Calculated properties

Fr2AgCmF6 (space group Fm-3m, #225) by r²SCAN -> mean electron effective mass 0.41 m_e
YNb6Sn6 (space group P6/mmm) by r²SCAN -> mean interband ε2 from 800 to 2500 nm 43
Bi3TaO7 (space group C2221, #20) by r²SCAN (remark: has imaginary modes) -> most imaginary phonon frequency -157 cm-1, highest phonon frequency 861 cm-1, highest longitudinal phonon frequency at gamma 861 cm-1
Mn5O9F (space group P1, #1), at 300 kelvin by r2SCAN+U+rVV10 -> cubic forces at classical thermal displacements percent of harmonic 13, four phonon percent of heat carrying phonons scattering 4, tunnelling percent of conductivity 1
NaAl4W3Re4O27 (space group Pc, #7) by r²SCAN -> net magnetic moment 0.00 μB/atom
Sr7Ir4O19 (space group P-1, #2) by r²SCAN -> sizes of spin moments (with spin-orbit coupling, Ir) 0.91 μB
MgRuB (space group Fddd) by r²SCAN -> volume 13.0 Å³/atom
AlAs(110) [F-43m] on FeAs2(010) [Pnnm] by r2SCAN+rVV10 with HSE06 band edges -> valence offset (film less substrate) -0.286 eV, conduction offset (film less substrate) 0.371 eV
Ti2GaAl6 (space group C2/m, #12) by r²SCAN -> quadrupole coupling size (Ga) 40.2 MHz, highest NQR line (Ga) 20.1 MHz
ordered HgSe0.125Te0.875 (space group R3m, #160) by Stillinger-Weber (force field) -> bulk modulus 43 GPa
CuAu-ordered Ga0.5Al0.5As (space group P-4m2, #115), negative charge carriers (e⁻) by r2SCAN + spin-orbit coupling -> Seebeck coefficient at 600 K (doping 1e+18 per cm³) -452 μV/K, Seebeck coefficient at 600 K (doping 1e+19 per cm³) -263 μV/K, Seebeck coefficient at 600 K (doping 1e+20 per cm³) -126 μV/K, Seebeck coefficient at 600 K (doping 1e+21 per cm³) -72 μV/K
ZnIn2GeN4 (space group I-42m, #121) by HSE -> calculated band gap 1.54 eV
RbLaSiC4N8 (space group I-4, #82), neutral vacancy on the nitrogen sublattice (V(N)) (3-fold site), 30-atom supercell by TASK -> net spin moment of the cell 1 μB, largest spin moment on one atom 0.310 μB
Ag2In2TeS3 (space group C2) by HSE06 + spin-orbit coupling -> undoped Seebeck coefficient (900 K) -597 μV/K
PuZn2 (space group Fd-3m, #227) by GGA-PBEsol -> elastic constant C44 27.50 GPa, largest spin moment on one atom 4.985 μB, Poisson's ratio (Hill average) 0.304, longitudinal speed of sound in a polycrystal 3.313 km/s, transverse speed of sound in a polycrystal 1.758 km/s, elastic Debye temperature 224.1 K
KInSi2O6 (space group C2/c, #15) by AK13 (remark: doubtful) -> hole mass (harmonic mean over directions) 4.051 m_e